Computed values

DFT (r2SCAN) predicts that YBi₂O₄Cl [P4/mmm] has an electronic permittivity of 5.06, an ionic permittivity of 19.1, a refractive index of 2.25, a birefringence of 0.148, a reflectance below the gap of 0.148 and an electronic polarisability of 18.4 Å³ per formula unit.
SCAN predicts that MoCl₃ (molybdenum trichloride) [Pm3̄m] has a density of states within about 0.2 eV of the Fermi level of 1.131 states/eV per atom and a mean Fermi velocity of 3.587 10⁵ m/s.
HSE06+SOC predicts that holes in Ca₃Si₉B₃₆C [R3m] has a highest power factor over relaxation time (300 K) of 11 ×10¹⁰ W/(m K² s), a highest power factor over relaxation time (600 K) of 19 ×10¹⁰ W/(m K² s) and a highest power factor over relaxation time (900 K) of 24 ×10¹⁰ W/(m K² s).
DFT (r2SCAN) predicts that InNbO₃ [R3̄] has a bulk modulus of 29 GPa.
PET-OMat-S (machine-learned potential) predicts that CoPd₂CuSn₄ [P3m1] has a lowest optical phonon at the zone centre (negative if imaginary) of 65.73 cm⁻¹.
DFT (r2SCAN) gives MnAu₃Zn₅ [P6₃/mcm] a nearest neighbours (Au–Zn) of 2.56 Å, a nearest neighbours (Mn–Mn) of 2.73 Å and a nearest neighbours (Zn–Zn) of 2.73 Å.
DFT (r2SCAN) predicts that BaAu₂GaSn [I4̄m2] has a unscreened plasma energy of free electrons of 5.20 eV, a least unscreened plasma energy over polarisations of 3.53 eV, a lowest plasmon of 11.27 eV, a plasmonic quality −ε1/ε2 at 633 nm of 0.31, a sunlight absorbed by an opaque piece of 36 % and a daylight through a 10 nm film of 27 %.
r²SCAN+rVV10 gives La₃SiN [P4/mbm] a permittivity at 633 nm (ε1) of 4.6 and a permittivity at 633 nm (ε2) of 14.